Calculated properties

Compound & Space group & Method & Result \\
\hline
V$_{5}$In & Cmmm, #65 & r2SCAN meta-GGA & unit cell volume 173.8 Å³; number of atoms in the cell 12; volume per atom 14.48 Å³ \\
Al$_{4}$Se$_{3}$SCl$_{4}$ & P3m1, #156 & r2SCAN+D3(BJ) & cell volume (12 atoms) 302.1 Å³; volume per atom 25.17 Å³ \\
AuSnSb & P3m1, #156 & r2SCAN meta-GGA & conventional cell volume (Z = 1) 74.72 Å³; volume per atom 24.91 Å³ \\
Sc$_{2}$CdGa$_{2}$ & P4/mbm, #127 & SevenNet-l3i5 (machine-learned potential) & unit cell volume (10 atoms) 200.9 Å³ \\
HfTiN$_{2}$ & I4$_{1}$/amd, #141 & r2SCAN meta-GGA & cell volume V 170.4 Å³; number of atoms in the cell 16; volume per atom 10.65 Å³ \\
Au & I4/mmm & SevenNet-0 (machine-learned potential) & cell volume V (2 atoms) 36.77 Å³ \\
TiN & - & PBE+rVV10L & cell volume V 76.18 Å³; number of atoms in the cell 8 \\
chalcopyrite AgGaSe$_{2}$ & I-42d, #122 & DFT (PBE) & unit cell volume (16 atoms) 412.3 Å³; volume per atom 25.77 Å³ \\